Crystal  Symmetry  Case  Method  Remark  Result
CdAlSbS  #160  O_Sb center  r2SCAN+rVV10 with HSE06 band edges  -  zero-phonon line (ZPL) for hole capture at q = -1 0.75 eV; crossing-point barrier for nonradiative multiphonon hole capture by the center in charge state -1 0.01 eV
LiN3  C2/m  O on N's site, site 4i at 0.38 0 0.26  r2SCAN with HSE06 band edges  -  zero-phonon line for electron capture in charge state 0 2.72 eV; reorganisation energy λ for electron capture by a centre of charge 0 2.15 eV; mean phonon energy Eph for capture of an electron by the 0 charge state 89 meV; classical activation energy for non-radiative electron capture by a centre of charge 0 0.04 eV
pyrite-type platinum diphosphide  -  V_Pt center  r2SCAN with HSE06 band edges  further charges may be stable  zero-phonon line (ZPL) for hole capture at q = -2 0.84 eV; reorganization energy for hole capture by the q = -2 defect 0.04 eV; emission maximum assuming radiative hole capture by a center of charge -2 0.81 eV; free-to-bound emission linewidth at 300 K (hole capture in charge state -2) 0.11 eV
indium(III) fluoride  #167  Al_In center  r2SCAN with HSE06 band edges  -  zero-phonon line for electron capture in charge state +1 4.46 eV; reorganisation energy λ for electron capture by a centre of charge +1 2.27 eV; mean phonon energy Eph for capture of an electron by the +1 charge state 40 meV; lower limit of the Huang-Rhys parameter for electron capture at q = +1 56.7; classical activation energy for non-radiative electron capture by a centre of charge +1 0.52 eV; emission peak energy for radiative electron capture in charge state +1 2.18 eV
Sr2PO3N  Pnma  N on O's site, site 8d at 0.23 0.53 0.33  r2SCAN with HSE06 band edges  -  zero-phonon line for electron capture in charge state 0 3.75 eV; reorganisation energy λ for electron capture by a centre of charge 0 1.29 eV; mean phonon energy Eph for capture of an electron by the 0 charge state 63 meV; lower limit of the Huang-Rhys parameter for electron capture at q = 0 20.7; emission peak energy for radiative electron capture in charge state 0 2.46 eV
Cd3BeS4  #215  V_Be center  r2SCAN with HSE06 band edges  further charges may be stable  zero-phonon line for electron capture in charge state -1 1.51 eV; reorganisation energy λ for electron capture by a centre of charge -1 0.54 eV; mean phonon energy Eph for capture of an electron by the -1 charge state 21 meV; lower limit of the Huang-Rhys parameter for electron capture at q = -1 25.2; classical activation energy for non-radiative electron capture by a centre of charge -1 0.44 eV; emission peak energy for radiative electron capture in charge state -1 0.97 eV
AuAlSe2  #72  H_i center  r2SCAN+rVV10 with HSE06 band edges  further charges may be stable  zero-phonon line for electron capture in charge state +1 1.12 eV; reorganisation energy λ for electron capture by a centre of charge +1 0.11 eV; emission peak energy for radiative electron capture in charge state +1 1.01 eV; emission linewidth at 300 K for electron capture by the +1 charge state 0.17 eV
barium hexathiodiphosphate(IV)  #14  V_P center  r2SCAN+rVV10 with HSE06 band edges  -  zero-phonon line for electron capture in charge state 0 2.32 eV; reorganisation energy λ for electron capture by a centre of charge 0 0.87 eV; mean phonon energy Eph for capture of an electron by the 0 charge state 28 meV; lower limit of the Huang-Rhys parameter for electron capture at q = 0 31.6; classical activation energy for non-radiative electron capture by a centre of charge 0 0.61 eV; emission peak energy for radiative electron capture in charge state 0 1.45 eV
indium(III) phosphide  -  B_P center  DD-RSH-CAM  further charges may be stable  zero-phonon line (ZPL) for hole capture at q = -2 0.85 eV; reorganization energy for hole capture by the q = -2 defect 0.19 eV; mean energy of the phonons coupled to hole capture by a centre of charge -2 31 meV; lower-bound estimate of the Huang–Rhys parameter S for hole trapping in charge state -2 6.3; crossing-point barrier for nonradiative multiphonon hole capture by the center in charge state -2 0.56 eV; emission maximum assuming radiative hole capture by a center of charge -2 0.66 eV
barium indium oxide  #46  V_Ba center  r2SCAN with HSE06 band edges  further charges may be stable  zero-phonon line for electron capture in charge state -1 1.55 eV; reorganisation energy λ for electron capture by a centre of charge -1 0.84 eV; mean phonon energy Eph for capture of an electron by the -1 charge state 42 meV; lower limit of the Huang-Rhys parameter for electron capture at q = -1 20.1; classical activation energy for non-radiative electron capture by a centre of charge -1 0.15 eV; emission peak energy for radiative electron capture in charge state -1 0.71 eV
AgBSe2  I-42d  Se on B's site  r2SCAN with HSE06 band edges  further charges may be stable  zero-phonon line (ZPL) for hole capture at q = -2 1.64 eV; reorganization energy for hole capture by the q = -2 defect 0.40 eV; mean energy of the phonons coupled to hole capture by a centre of charge -2 15 meV; lower-bound estimate of the Huang–Rhys parameter S for hole trapping in charge state -2 26.2; crossing-point barrier for nonradiative multiphonon hole capture by the center in charge state -2 0.97 eV; emission maximum assuming radiative hole capture by a center of charge -2 1.24 eV
zinc diarsenide  #14  Te_As center, at (0.39, 0.58, 0.72) on a 4e lattice site  r2SCAN with HSE06 band edges  -  zero-phonon line (ZPL) for hole capture at q = 0 0.56 eV; reorganization energy for hole capture by the q = 0 defect 0.21 eV; mean energy of the phonons coupled to hole capture by a centre of charge 0 18 meV; lower-bound estimate of the Huang–Rhys parameter S for hole trapping in charge state 0 12.0; crossing-point barrier for nonradiative multiphonon hole capture by the center in charge state 0 0.14 eV; emission maximum assuming radiative hole capture by a center of charge 0 0.35 eV